DFT results

Q: What does HSE06 give for Na2YOsO6 [#14]?
A: The calculated Eg^dir is 0.81 eV.

Q: What does r2SCAN give for RbVO2(SO4) [#19]?
A: The electron effective mass along a is 0.52 m_0.

Q: What does r2SCAN+rVV10 give for CaLa5Se6 [C2/m]?
A: The volume per atom is 27.7 Å^3/atom.

Q: What does r2SCAN give for Pd5AuZn4 [#123]?
A: The DOS at EF with SOC is 0.23 per eV per atom.